Compound & Space group & Theory & Result \\
\hline
C$_{7}$H$_{10}$Cl$_{3}$NO$_{4}$ & P3$_{1}$ & r2SCAN+rVV10 & nearest-neighbour H–O distance 1.01 Å; nearest-neighbour H–N distance 1.03 Å; nearest-neighbour C–H distance 1.09 Å; nearest-neighbour C–O distance 1.22 Å; NN C–C separation 1.52 Å; nearest-neighbour C–Cl distance 1.78 Å \\
Rh$_{6}$Y$_{3}$Si$_{5}$ & Pmmn & r2SCAN & nearest-neighbour Rh–Si distance 2.34 Å; nearest-neighbour Y–Si distance 2.88 Å; nearest-neighbour Y–Rh distance 2.98 Å \\
Y$_{8}$CP$_{3}$S$_{3}$ & R-3m & r2SCAN & nearest-neighbour Y–C distance 2.56 Å; nearest-neighbour Y–P distance 2.74 Å; nearest-neighbour Y–S distance 2.80 Å \\
Ag$_{2}$K$_{3}$CsSb$_{2}$ & Pm & r2SCAN+rVV10 & nearest-neighbour Ag–Sb distance 2.69 Å; nearest-neighbour K–Sb distance 3.56 Å; NN K–K separation 3.66 Å; nearest-neighbour Cs–K distance 3.69 Å \\